Within r2SCAN+D4, alpha-molybdenum(IV) telluride is found to have a calculated Eg (freestanding monolayer) of 1.15 eV.